First-principles data

We ran r2SCAN meta-GGA on LaScGe (Pnma) and found that its cell volume V (12 atoms) is 310.3 Å³.
We ran GGA-PBE on CoNiSi₂P₂ (R3m, No. 160) and found that its unit cell volume (hexagonal axes, 18 atoms) is 240.7 Å³.
When C₆H₁₄Cr₃N₂O₁₀ (P1̄, No. 2) is calculated with r2SCAN+U+rVV10, the volume of the unit cell (70 atoms) is 639.8 Å³.
We ran GGA-PBEsol on KBaHgSb (F4̄3m, No. 216) and found that its unit cell volume is 545.6 Å³ and its number of atoms in the cell is 16.
When TaMoWReSe₈ (Pmm2, No. 25) is calculated with r2SCAN+D3(BJ), the cell volume V (Z = 1) is 246.5 Å³ and the volume per atom is 20.54 Å³.
When TiFeI₆ (R3, No. 146) is calculated with DFT-LDA, the cell volume (hexagonal axes) is 745.8 Å³ and the number of formula units Z is 3.
When Rb₆Zn₂O₅ (C2/m, No. 12) is calculated with r2SCAN meta-GGA, the cell volume is 578.5 Å³ and the number of atoms in the cell is 26.
We ran r2SCAN+rVV10 on Tl₃YbCl₆ (P2₁/c, No. 14) and found that its cell volume (20 atoms) is 598.4 Å³.
We ran r2SCAN meta-GGA on Fe₈OsBe₆Si₉ (Cmmm, No. 65) and found that its unit cell volume is 477.6 Å³ and its number of atoms in the cell is 48.
We ran GGA-PBEsol on AlI3O9 (P63) and found that its volume of the unit cell is 357.0 Å³ and its number of formula units Z is 2.
We ran r2SCANh on KTlBr₄ (Pnna, No. 52) and found that its unit cell volume is 884.2 Å³ and its number of formula units Z is 4.
When CdS (P4₂/mnm, No. 136) is calculated with Stillinger-Weber (force field), the conventional cell volume is 218.5 Å³ and the number of atoms in the cell is 8.
We ran PET-OMat-S (machine-learned potential) on Fe₆Co (C2/m, No. 12) and found that its cell volume V is 160.7 Å³, its number of atoms in the cell is 14 and its volume per atom is 11.48 Å³.
We ran r2SCAN+rVV10 on BaSb₂Se₄ (P2₁/c, No. 14) and found that its cell volume V (56 atoms) is 1655 Å³.
When Au (Fm-3m) is calculated with r2SCAN+rVV10, the unit cell volume is 69.42 Å³ and the number of atoms in the cell is 4.
We ran GGA-PBEsol on PbTaF₆ (R3̄, No. 148) and found that its conventional cell volume (hexagonal axes, Z = 3) is 462.5 Å³.
When BaCaSnS4 (I-4) is calculated with GGA-PBE, the cell volume (Z = 2) is 418.5 Å³.
When ZnS (R3m) is calculated with GGA-PBEsol, the cell volume (hexagonal axes, Z = 12) is 461.8 Å³.
We ran r2SCAN meta-GGA on CoAl₃ (P6₃/mmc, No. 194) and found that its unit cell volume is 110.0 Å³ and its number of formula units Z is 2.
When Y2MnFe3Al4C2 (Fmmm) is calculated with HSE06 hybrid DFT, the cell volume V is 646.3 Å³ and the number of formula units Z is 4.
When CdZn₂As₂ (P4₂/nmc, No. 137) is calculated with r2SCAN meta-GGA, the unit cell volume is 886.0 Å³ and the number of atoms in the cell is 40.
When HI (Cmc21) is calculated with HSE06+D3, the conventional cell volume is 224.8 Å³ and the number of atoms in the cell is 8.
We ran GGA-PBEsol on Hg₂SeTe (R3m, No. 160) and found that its volume of the unit cell (hexagonal axes) is 381.5 Å³ and its number of formula units Z is 3.
When AgSn₂ (I4/mcm, No. 140) is calculated with r2SCAN meta-GGA, the cell volume V (Z = 4) is 284.4 Å³ and the volume per atom is 23.70 Å³.